Simulation summary

Within r2SCAN+rVV10, trigonal GaCeBr (space group P3̄m1) is found to have a net magnetic moment of 0.00 μB/atom.
trigonal InAuTe (space group P3m1) was studied in r2SCAN+rVV10, where its formation energy equals -0.21 eV/atom.
A neutral N vacancy in Hf3C2N (space group P-3m1) (54-atom cell, from the pure elements) was studied in optB88-vdW (remark: doubtful: it includes the strain energy of another functional's geometry), where its formation energy equals 3.93 eV.
monoclinic WNiHoNaO₆ (space group P2₁) was studied in r2SCAN+U, where its quadrupole coupling size (Ni) equals 4.10 MHz, its highest NQR line (Ni) equals 2.17 MHz, its field gradient Vzz (W) equals 6.34 ×10²¹ V/m² and its field gradient's asymmetry (W) equals 0.81.
hexagonal PdLi₂ (space group P6/mmm) was studied in r2SCAN+rVV10, where its formation energy equals -0.31 eV/atom.
amorphous Si70Mg30 oxynitride with 31% N was studied in r2SCAN+rVV10 (remark: a learned potential made the glass), where its electronic dielectric constant equals 2.93 and its static dielectric constant equals 8.25.
Within r²SCAN, cubic PtYbSb (space group F4̄3m) is found to have an electrons per atom (filled shells, Yb 5d) of 2.1, an electrons per atom (filled shells, Yb 4f) of 13.5, a band centre from the Fermi level (filled shells, Yb 4f) of -1.04 eV, an electrons per atom (filled shells, Pt 5d) of 9.1, a band centre from the Fermi level (filled shells, Pt 5d) of -3.14 eV and an electrons per atom (filled shells, Sb 5s) of 1.4.
orthorhombic CuPdRhSc (space group Pmmm) was studied in r²SCAN, where its absorption of a small sphere in water (400 to 700 nm) equals 9.4 μm²/μm³ and its absorption of a small sphere in water (700 to 1350 nm) equals 4.9 μm²/μm³.
Within r2SCAN with spin-orbit coupling, tetragonal ZnCuAgSiTe₄ (space group I4̄) is found to have a linear coefficient of the conduction edge's spin splitting in r2SCAN of 0.12 eV Å, a share of Rashba's pattern in the conduction edge's spins in r2SCAN of 0.00 %, a share of the conduction edge's spins on one axis in r2SCAN of 50 %, an overall share of the conduction edge's spins on one axis in r2SCAN of 50 % and a valley splitting of the valence edge in r2SCAN of 0.000 meV.
Within LDA, tetragonal In₂AlMg (space group I4̄m2) (-3% biaxial strain parallel to (001)) is found to have a volume of 20.7 Å³/atom.
Within r²SCAN, monoclinic Sn₃Ba₂O₈ (space group C2/m) (remark: without LO-TO splitting) is found to have a highest zone-center phonon frequency of 618 cm-1.
Within r²SCAN, rhombohedral PrGeO (space group R3̄m) is found to have a shear modulus of 57 GPa and a Young's modulus of 143 GPa.
A Cl interstitial in orthorhombic MgSiAsP (space group I2₁2₁2₁) was studied in the study of a defect in DD-RSH-CAM (with r2SCAN's lattice and size correction), where its defect's donor level by DD-RSH-CAM, below the conduction-band bottom equals 0.65 eV, its defect's acceptor level by DD-RSH-CAM, above the valence-band top equals 1.38 eV and its defect's deepest level by DD-RSH-CAM, from the nearer band edge equals 0.65 eV.
orthorhombic HfPd₂O₅ (space group Imm2) was studied in r²SCAN, where its net magnetic moment equals 0.00 μB/atom.
orthorhombic Cu₂GeSTe₂ (space group Imm2) (uniaxial [001] strain of +3%) was studied in GGA-PBEsol, where its lowest optical phonon at the zone centre (negative if imaginary) equals 51.82 cm⁻¹.
monoclinic Zn₂MgSe₃ (space group Cc) was studied in r²SCAN, where its energy above hull equals 13 meV/atom, its cohesive energy equals 3.09 eV/atom and its density equals 4.54 g/cm³.
Tl3CrSb2Te6 (space group C2/m) was studied in r2SCAN+rVV10, where its site moments (Cr) equals 3.20 μB and its site moments (Sb) equals 0.04 μB.
Within HSE06, a pair made of a Cd-on-Ga substitution and a Li-on-Ga substitution in wurtzite GaN is found to have a transition level above valence band (-2/-3) of 1.99 eV and a transition level below conduction band (-2/-3) of 1.20 eV.
Within r²SCAN, LiErSn (space group P63mc) is found to have a shear modulus of 47.8 GPa, a Young's modulus of 113 GPa, a Poisson ratio of 0.18, a density of 7.21 g/cm³, a hydrostatic bulk modulus of 59.0 GPa and a universal anisotropy index of 0.09.
Within HSE06, a Se-on-Al substitution in melt-quenched amorphous AlO (atomic ratio Al:O = 40:60) (remark: this method failed its lab check; a learned potential made the glass) is found to have a standard deviation over sites of the transition level above valence band (+3/+2) of 0.62 eV, a standard deviation over sites of the transition level above valence band (+2/+1) of 0.21 eV, a standard deviation over sites of the transition level above valence band (+1/0) of 0.59 eV and a standard deviation over sites of the transition level above valence band (+3/+1) of 0.38 eV.
orthorhombic CoHoGe₂ (space group Cmcm) was studied in r²SCAN, where its states at the Fermi level equals 0.41 per eV per atom.
tetragonal RuMo₂ (space group I4/mmm) was studied in r²SCAN, where its density equals 10.70 g/cm³, its energy above competing phases equals 242 meV/atom, its cohesive energy equals 5.63 eV/atom and its states at Fermi level equals 1.00 per eV per atom.
Within r²SCAN, Mg2Si5N8 (space group Cc) is found to have a switching barrier upper bound of 302 meV/atom, a polar well depth upper bound of 292 meV/atom, an ideal switching field upper bound of 134 MV/cm and a non-polar reference's energy above the crystal of 292 meV/atom.
Ni on Sb's site in BiSb3O9 (space group P21/m) (site 4f at 0.47 0.01 0.7) was studied in r2SCAN with HSE06 band edges, where its zero phonon line (electron capture at charge 0) equals 2.34 eV, its relaxation energy (electron capture at charge 0) equals 0.80 eV, its mean phonon energy (electron capture at charge 0) equals 52 meV, its lower bound on the Huang Rhys factor (electron capture at charge 0) equals 15.4, its classical barrier to nonradiative capture (electron capture at charge 0) equals 0.74 eV and its emission peak if radiative (electron capture at charge 0) equals 1.54 eV.